First-principles data

Formula	Theory	Remark	Vibrational entropy at 300 K [k_B per atom]	Zero-point energy per atom [meV/atom]
a-Hf-Ti-Al-O (cation ratio Hf:Ti:Al = 63:19:18)	r2SCAN+rVV10	a learned potential made the glass	2.23	72.6
a-In-Zn-Ga-Sn-O (cation ratio In:Zn:Ga:Sn = 40:40:10:10)	r2SCAN+rVV10	a learned potential made the glass	2.68	60.9